Calculated properties

r2SCAN+rVV10 predicts that CaLa4Y3Te8 (R-3m) has a resistivity–mean free path product along the worst axis of 19.5 ×10⁻¹⁶ Ω m². r²SCAN predicts that ScMg2Zr4 (Cmmm) has a resistivity–mean free path product along the worst axis of 38.5 ×10⁻¹⁶ Ω m² and a transport spin polarisation of -6 %.